With r2SCAN, we obtain for Cs3PbCd2F9 (space group #164) an electron density of states mass of 0.57 m_e, an effective density of conduction states at 300 K of 1.1e+19 per cm³, a distance to the next conduction band of 1.31 eV, a hole mass of 1.2 m_e, a hole density of states mass of 1.9 m_e and an effective density of valence states at 300 K of 6.5e+19 per cm³.
With r2SCAN+U, we obtain for SrCa2VF8 (space group #10) an electron density of states mass of 0.37 m_e, an effective density of conduction states at 300 K of 5.6e+18 per cm³, a distance to the next conduction band of its spin of 0.70 eV, a distance to the conduction bottom of the other spin of 0.19 eV, a hole mass of 6.8 m_e and a hole density of states mass of 7.7 m_e.
With r2SCAN, we obtain for Pb3Zr2TiO9 (space group #8) an electron density of states mass of 3.6 m_e, an effective density of conduction states at 300 K of 1.7e+20 per cm³, a distance to the next conduction band of 0.09 eV, a hole mass of 0.70 m_e, a hole density of states mass of 1.3 m_e and an effective density of valence states at 300 K of 3.5e+19 per cm³.
Calculations on GdAu2(SO4)4 (space group #12) with r2SCAN yield an electron density of states mass of 9.1 m_e, an effective density of conduction states at 300 K of 6.9e+20 per cm³, a distance to the next conduction band of its spin of 0.20 eV, a distance to the conduction bottom of the other spin of 0.01 eV, a hole mass of 4.3 m_e and a hole density of states mass of 2.9 m_e.
With r2SCAN, we obtain for SrLuCuSe2S (space group Cmcm) an electron density of states mass of 0.56 m_e, an effective density of conduction states at 300 K of 1e+19 per cm³, a distance to the next conduction band of 0.52 eV, a hole mass of 0.77 m_e, a hole density of states mass of 0.87 m_e and an effective density of valence states at 300 K of 2e+19 per cm³.
Calculations on Eu2Sn2O7 pyrochlore with r2SCAN yield an electron density of states mass of 3.5 m_e, an effective density of conduction states at 300 K of 1.6e+20 per cm³, a distance to the next conduction band of its spin of 0.05 eV, a distance to the conduction bottom of the other spin of 2.90 eV, a hole mass of 17 m_e and a hole density of states mass of 17 m_e.
With r2SCAN+rVV10, we obtain for C8H6S2 (space group #14) an electron density of states mass of 7.5 m_e, an effective density of conduction states at 300 K of 5.2e+20 per cm³, a distance to the next conduction band of 0.00 eV, a hole mass of 4.2 m_e, a hole density of states mass of 4.2 m_e and an effective density of valence states at 300 K of 2.1e+20 per cm³.
Calculations on SrCa2CdBr8 (space group #10) with r2SCAN+rVV10 yield an electron density of states mass of 0.55 m_e, an effective density of conduction states at 300 K of 1e+19 per cm³, a distance to the next conduction band of 1.45 eV, a hole mass of 4.8 m_e, a hole density of states mass of 5.8 m_e and an effective density of valence states at 300 K of 3.5e+20 per cm³.
With r2SCAN+rVV10, we obtain for Rb2LiCuCl4 (space group #70) an electron density of states mass of 0.42 m_e, an effective density of conduction states at 300 K of 6.8e+18 per cm³, a distance to the next conduction band of 1.20 eV, a hole mass of 6.2 m_e, a hole density of states mass of 9.2 m_e and an effective density of valence states at 300 K of 7e+20 per cm³.
Calculations on Ba4AsTe2Cl (space group #10) with r2SCAN+rVV10 yield an electron density of states mass of 0.53 m_e, an effective density of conduction states at 300 K of 9.7e+18 per cm³, a distance to the next conduction band of 0.00 eV, a hole mass of 0.67 m_e, a hole density of states mass of 0.89 m_e and an effective density of valence states at 300 K of 2.1e+19 per cm³.
Calculations on RbCuPdSe5 (space group #11) with r2SCAN yield an electron density of states mass of 2.2 m_e, an effective density of conduction states at 300 K of 7.9e+19 per cm³, a distance to the next conduction band of 0.24 eV, a hole mass of 1.3 m_e, a hole density of states mass of 2.7 m_e and an effective density of valence states at 300 K of 1.1e+20 per cm³.
With r2SCAN+rVV10, we obtain for BiSb3S6 (space group #11) an electron density of states mass of 0.64 m_e, an effective density of conduction states at 300 K of 1.3e+19 per cm³, a distance to the next conduction band of 0.48 eV, a hole mass of 1.9 m_e, a hole density of states mass of 2.5 m_e and an effective density of valence states at 300 K of 1e+20 per cm³.
With r2SCAN, we obtain for KF (space group Pm-3m) an electron density of states mass of 0.51 m_e, an effective density of conduction states at 300 K of 9e+18 per cm³, a distance to the next conduction band of 1.33 eV, a hole mass of 4.1 m_e, a hole density of states mass of 14 m_e and an effective density of valence states at 300 K of 1.3e+21 per cm³.
Calculations on AuScS2 (space group #166) with r2SCAN yield an electron density of states mass of 2.5 m_e, an effective density of conduction states at 300 K of 1e+20 per cm³, a distance to the next conduction band of 0.72 eV, a hole mass of 0.50 m_e, a hole density of states mass of 0.79 m_e and an effective density of valence states at 300 K of 1.8e+19 per cm³.
With r2SCAN+rVV10, we obtain for Bi2Po2S (space group R-3m) an electron density of states mass of 0.053 m_e, an effective density of conduction states at 300 K of 3e+17 per cm³, a distance to the next conduction band of 0.98 eV, a hole mass of 0.14 m_e, a hole density of states mass of 0.13 m_e and an effective density of valence states at 300 K of 1.2e+18 per cm³.
With r2SCAN, we obtain for K2ZnCr4O14·2H2O (space group #2) an electron density of states mass of 8.4 m_e, an effective density of conduction states at 300 K of 6.1e+20 per cm³, a distance to the next conduction band of 0.01 eV, a hole mass of 16 m_e, a hole density of states mass of 12 m_e and an effective density of valence states at 300 K of 9.9e+20 per cm³.
Calculations on K3BiCd2O6 (space group #12) with r2SCAN yield an electron density of states mass of 0.41 m_e, an effective density of conduction states at 300 K of 6.6e+18 per cm³, a distance to the next conduction band of 3.16 eV, a hole mass of 3.7 m_e, a hole density of states mass of 8.1 m_e and an effective density of valence states at 300 K of 5.7e+20 per cm³.
With r2SCAN+rVV10, we obtain for CsCu2SbCl6 (space group #148) an electron density of states mass of 1.0 m_e, an effective density of conduction states at 300 K of 2.5e+19 per cm³, a distance to the next conduction band of 0.40 eV, a hole mass of 17 m_e, a hole density of states mass of 19 m_e and an effective density of valence states at 300 K of 2.1e+21 per cm³.
With r2SCAN+U, we obtain for FeTe3O7Br (space group P21/c) an electron density of states mass of 17 m_e, an effective density of conduction states at 300 K of 1.7e+21 per cm³, a distance to the next conduction band of its spin of 0.00 eV, a hole mass of 2.2 m_e, a hole density of states mass of 2.8 m_e and an effective density of valence states at 300 K of 1.2e+20 per cm³.
Calculations on PbAcTaO6 (space group #163) with r2SCAN yield an electron density of states mass of 0.70 m_e, an effective density of conduction states at 300 K of 1.5e+19 per cm³, a distance to the next conduction band of 0.08 eV, a hole mass of 5.4 m_e, a hole density of states mass of 9.0 m_e and an effective density of valence states at 300 K of 6.8e+20 per cm³.
Calculations on Mg3HgSe4 (space group Pmn21) with r2SCAN+rVV10 yield an electron density of states mass of 0.21 m_e, an effective density of conduction states at 300 K of 2.4e+18 per cm³, a distance to the next conduction band of 0.74 eV, a hole mass of 1.6 m_e, a hole density of states mass of 2.1 m_e and an effective density of valence states at 300 K of 7.5e+19 per cm³.
Calculations on Pb5SnS6 (space group #12) with r2SCAN+rVV10 yield an electron density of states mass of 0.36 m_e, an effective density of conduction states at 300 K of 5.5e+18 per cm³, a distance to the next conduction band of 1.05 eV, a hole mass of 0.14 m_e, a hole density of states mass of 0.19 m_e and an effective density of valence states at 300 K of 2e+18 per cm³.
Calculations on LiScNpS4 (space group #74) with r2SCAN yield an electron density of states mass of 12 m_e, an effective density of conduction states at 300 K of 1e+21 per cm³, a distance to the next conduction band of its spin of 0.00 eV, a hole mass of 4.5 m_e, a hole density of states mass of 3.9 m_e and an effective density of valence states at 300 K of 1.9e+20 per cm³.
With r2SCAN, we obtain for CaNb(BO3)2 (space group #148) an electron density of states mass of 9.0 m_e, an effective density of conduction states at 300 K of 6.8e+20 per cm³, a distance to the next conduction band of its spin of 0.04 eV, a distance to the conduction bottom of the other spin of 0.38 eV, a hole mass of 13 m_e and a hole density of states mass of 10 m_e.
Calculations on Tl2Y2Te3S (space group #156) with r2SCAN+rVV10 yield an electron density of states mass of 2.9 m_e, an effective density of conduction states at 300 K of 1.3e+20 per cm³, a distance to the next conduction band of 0.13 eV, a hole mass of 0.28 m_e, a hole density of states mass of 0.29 m_e and an effective density of valence states at 300 K of 3.9e+18 per cm³.
Calculations on Ga2(HPO3)3 (space group #176) with r2SCAN yield an electron density of states mass of 0.85 m_e, an effective density of conduction states at 300 K of 2e+19 per cm³, a distance to the next conduction band of 0.37 eV, a hole mass of 7.5 m_e, a hole density of states mass of 16 m_e and an effective density of valence states at 300 K of 1.7e+21 per cm³.
With r2SCAN+rVV10, we obtain for PtGa2Cl8 (space group #12) an electron density of states mass of 14 m_e, an effective density of conduction states at 300 K of 1.3e+21 per cm³, a distance to the next conduction band of 1.66 eV, a hole mass of 8.5 m_e, a hole density of states mass of 17 m_e and an effective density of valence states at 300 K of 1.8e+21 per cm³.
With r2SCAN+rVV10, we obtain for Cd2PoSe (space group #115) an electron density of states mass of 0.029 m_e, an effective density of conduction states at 300 K of 1.2e+17 per cm³, a distance to the next conduction band of 2.53 eV, a hole mass of 0.47 m_e, a hole density of states mass of 1.3 m_e and an effective density of valence states at 300 K of 3.6e+19 per cm³.
Calculations on CsKGeF6 (space group P312) with r2SCAN yield an electron density of states mass of 0.61 m_e, an effective density of conduction states at 300 K of 1.2e+19 per cm³, a distance to the next conduction band of 2.41 eV, a hole density of states mass of 22 m_e, an effective density of valence states at 300 K of 2.5e+21 per cm³ and a distance to the next valence band of 0.00 eV.
Calculations on Sb16Se21S3 (space group #2) with r2SCAN+rVV10 yield an electron density of states mass of 1.3 m_e, an effective density of conduction states at 300 K of 3.8e+19 per cm³, a distance to the next conduction band of 0.00 eV, a hole mass of 1.2 m_e, a hole density of states mass of 2.3 m_e and an effective density of valence states at 300 K of 8.7e+19 per cm³.
Calculations on HgCdS2 (space group #115) with r2SCAN+rVV10 yield an electron density of states mass of 0.081 m_e, an effective density of conduction states at 300 K of 5.8e+17 per cm³, a distance to the next conduction band of 3.04 eV, a hole mass of 0.78 m_e, a hole density of states mass of 1.8 m_e and an effective density of valence states at 300 K of 5.9e+19 per cm³.
Calculations on Sn(BF4)2 (space group #12) with r2SCAN+rVV10 yield an electron density of states mass of 1.3 m_e, an effective density of conduction states at 300 K of 3.8e+19 per cm³, a distance to the next conduction band of 1.29 eV, a hole mass of 2.6 m_e, a hole density of states mass of 6.3 m_e and an effective density of valence states at 300 K of 4e+20 per cm³.